First-principles data

compound & functional & volume of the unit cell (Z = 4) [Å³] & volume per atom [Å³] \\
\hline
half-Heusler VCoSn & DFT (PBEsol) & 188.2 & 15.68 \\